Computed values

1. cubic AuLi2Zn (F-43m): HSE06 hybrid DFT unit cell volume (Z = 4) 239.8 Å³
2. C15 Al2Ce: HSEsol unit cell volume 515.3 Å³, number of atoms in the cell 24